Computed values

[r2SCAN meta-GGA] CoGe2Y2 in C2/m (remark: metallic, and in good metals electrons carry most of the heat): bulk over shear modulus = 1.48, longitudinal sound speed = 5.24 km/s, transverse sound speed = 3.13 km/s, mean sound speed = 3.46 km/s, Debye temperature = 381 K, minimum lattice thermal conductivity = 0.87 W/(m K)
[r2SCAN meta-GGA] InLa4Zn3 in R-3m (remark: metallic, and in good metals electrons carry most of the heat): bulk over shear modulus = 2.18, longitudinal sound speed = 3.44 km/s, transverse sound speed = 1.84 km/s, mean sound speed = 2.05 km/s, Debye temperature = 202 K, minimum lattice thermal conductivity = 0.43 W/(m K)
[r2SCAN meta-GGA] C2GeSe3Y6 in C2/m (remark: metallic, and in good metals electrons carry most of the heat): bulk over shear modulus = 1.45, longitudinal sound speed = 5.56 km/s, transverse sound speed = 3.33 km/s, mean sound speed = 3.69 km/s, Debye temperature = 393 K, minimum lattice thermal conductivity = 0.87 W/(m K)
[r2SCAN+rVV10] IrLa5Se4 in I4/mmm (remark: metallic, and in good metals electrons carry most of the heat): bulk over shear modulus = 2.03, longitudinal sound speed = 4.11 km/s, transverse sound speed = 2.24 km/s, mean sound speed = 2.50 km/s, Debye temperature = 246 K, minimum lattice thermal conductivity = 0.52 W/(m K)